rhombohedral Be2GaAlSbAsTe2 (space group R3m, #160), interstitial H (H_i) by the study of a defect in DD-RSH-CAM (with r²SCAN+rVV10's lattice and size correction) -> DD-RSH-CAM formation energy of H_i⁺ at the VBM referenced to H2 gas 1.54 eV